{"compound": "Na3VTe4", "space_group": "P-43m", "method": "PBEsol", "volume of the unit cell [Å³]": 423.1, "number of formula units Z": 1, "volume per atom [Å³]": 52.89}
{"compound": "HgZn3O4", "space_group": "P-4m2", "method": "MACE-MPA-0 (machine-learned potential)", "volume of the unit cell [Å³]": 110.0, "number of formula units Z": 1}
{"compound": "HfTa6Mo2", "space_group": "C2/m", "method": "PBEsol", "volume of the unit cell (18 atoms) [Å³]": 313.9, "volume per atom [Å³]": 17.44}
{"compound": "ordered TiGe0.5Si1.5", "space_group": "C2", "method": "MACE-MPA-0 (machine-learned potential)", "volume of the unit cell (12 atoms) [Å³]": 174.3, "volume per atom [Å³]": 14.53}
{"compound": "ScNb8", "space_group": "I4/mmm", "method": "r2SCAN", "volume of the unit cell [Å³]": 334.7, "number of atoms in the cell": 18}
{"compound": "HfMn4Ga", "space_group": "F-43m", "method": "r2SCAN", "volume of the unit cell (Z = 4) [Å³]": 344.9}
{"compound": "MgSiO3 ilmenite", "method": "r²SCAN+D4", "volume of the unit cell (hexagonal axes, 30 atoms) [Å³]": 261.0}
{"compound": "GeSe2", "space_group": "C2/c", "method": "r2SCAN", "volume of the unit cell (48 atoms) [Å³]": 1348, "volume per atom [Å³]": 28.09}
{"compound": "luzonite-type InGa3P4", "method": "GFN1-xTB (tight binding)", "volume of the unit cell [Å³]": 185.1, "number of formula units Z": 1}
{"compound": "Ba2Ag4HfZrO8", "space_group": "P-1", "method": "MACE-MPA-0 (machine-learned potential)", "volume of the unit cell [Å³]": 299.6, "number of formula units Z": 1, "volume per atom [Å³]": 18.73}
{"compound": "Ga4BP4Sb", "space_group": "R3m", "method": "r²SCAN+SOC", "volume of the unit cell (hexagonal axes, Z = 3) [Å³]": 602.6}
{"compound": "V6F13", "space_group": "P-1", "method": "r²SCAN+U", "volume of the unit cell [Å³]": 535.0, "number of atoms in the cell": 38, "volume per atom [Å³]": 14.08}
{"compound": "RbCuS", "space_group": "P6_3/mmc", "method": "vdW-DF-cx", "volume of the unit cell [Å³]": 136.7, "number of formula units Z": 2}
{"compound": "Zn2SnSiAs4", "space_group": "I-4", "method": "r2SCAN", "volume of the unit cell [Å³]": 373.2, "number of formula units Z": 2}
{"compound": "Au4GeO4", "space_group": "P4_2/n", "method": "PBEsol", "volume of the unit cell (18 atoms) [Å³]": 282.1}
{"compound": "pyrite-type MgSe2", "space_group": "Pa-3", "method": "r²SCAN+rVV10", "volume of the unit cell [Å³]": 266.8, "number of formula units Z": 4}